First-principles data

According to PET-OMAD-S (machine-learned potential), BaTl2Te4 (Cccm) (remark: without LO-TO splitting) has an ω_max(Γ) of 151 cm^-1.